Compound; Symmetry; Case; Functional; Remark; Result; experiment
GaMn6Nb6Si4Zn; No. 25; (010) facet; DFT (r2SCAN); -; surface energy σ 2.21 J m-2; -
Li2N4PaU; No. 119; -; DFT (r2SCAN); -; "average Bader volume per Li atom 3.6 Å3; average Bader volume per Pa atom 17.0 Å3; average Bader volume per U atom 16.5 Å3; average Bader volume per N atom 17.1 Å3"; -
BaPdSe4Y2; No. 63; -; r²SCAN+rVV10 shifted to the HSE06 gap; -; "refractive index along the a axis at 589 nm 3.04; nb(589 nm) 2.86; real part of the refractive index for E ∥ c at 589 nm 3.09"; -
Cu4LuSi4U; No. 123; -; DFT (r2SCAN); -; "EFG Vzz (Lu) 0.42 ×10²¹ V/m²; Lu quadrupolar asymmetry parameter ηQ 0.00; abs(CQ) for Lu 35.2 MHz; maximum lutetium nuclear quadrupole resonance (NQR) frequency 7.55 MHz; EFG Vzz (Cu) -1.37 ×10²¹ V/m²; Cu quadrupolar asymmetry parameter ηQ 0.78"; -
C2Nb2Ti; No. 166; (01-18) facet; DFT (r2SCAN); -; vacuum work function 3.71 eV; -
CuF4Sr; No. 140; -; DFT (r2SCAN); without LO-TO splitting; highest optical phonon frequency at Γ 498 cm^-1; -
cobalt monosilicide; No. 62; (100) facet, thickness t = 7.9 Å; DFT (LDA); doubtful; vacuum work function 5.12 eV; CoSi (P213): work function 4.87 eV (polycrystal)
Cl3HRb4; No. 221; -; DFT (r2SCAN); -; "hole conductivity effective mass (directional harmonic mean) 1.964 mₑ; Hill shear modulus 8.34 GPa; Hill Young's modulus EH 21.30 GPa; highest zone-center phonon frequency of the computed cell 352.6 cm^-1; energy of mixing ΔE_mix (reference states: RbCl and RbH, both in space group Fm-3m) 16.08 meV atom⁻¹; Voigt-Reuss-Hill Poisson ratio ν_VRH 0.277"; -